DFT results

- Al2 Co2 Ir2 Mn1 Zr1 [P-4m2]: r²SCAN logarithmic derivative of the magnetic moment with respect to volume 0.82, bulk modulus 195 GPa
- Ge1 Nb8 [Fmmm]: r²SCAN plasma frequency ω_p 3.6 eV, ⟨v_F²⟩^(1/2) 0.34 ×10⁶ m/s, sum of the spin-up and spin-down DOS at the Fermi energy 0.76 per eV per atom, electron–phonon coupling constant λ 0.83, transport electron-phonon coupling constant 0.82, λ_tr-weighted median phonon energy 15 meV
- C17H18N2OS [P-1]: r²SCAN+rVV10 electron band mass 6.00 m_e
- Pd9 Sc1 Ti2 [P4/mmm]: r²SCAN average volume of scandium atoms by Bader partitioning 9.9 Å3, average volume of titanium atoms by Bader partitioning 9.6 Å3, average volume of palladium atoms by Bader partitioning 16.8 Å3
- Bi12 Ni1 O20 [C2]: r²SCAN+U (remark: may be too low, without LO-TO splitting) frequency of the highest phonon mode 633 cm^-1
- Ca3SeF3 [R-3]: r²SCAN B/G ratio 1.69, longitudinal speed of sound 5.70 km/s, shear-wave speed c_s 3.28 km/s, average elastic wave velocity v_m 3.64 km/s, Debye temperature T_D 405 K, κ_L,min 0.95 W/m·K
- C13H13CuN3O3 [P2_1]: r²SCAN+rVV10 d_NN(H–O) 0.97 Å, d_NN(H–C) 1.08 Å, shortest N–N distance 1.14 Å, d_NN(C–O) 1.26 Å, shortest C–C distance 1.37 Å, d_NN(Cu–O) 1.94 Å
- HfPN3 [C2/c], at 300 K: r²SCAN lattice thermal conductivity along the a axis 7.7 W/m·K, κ_L along b 6.7 W/m·K, c-axis phonon thermal conductivity k_ph 11 W/m·K